Within DFT-r2SCAN, Cd₄S₂SeTe (space group No. 160) (+1.5% strain along the [11̄00] axis, no transverse cell relaxation) is found to have a minimum optical phonon frequency ω_min at the Γ point (imaginary modes negative) of 25.36 cm⁻¹.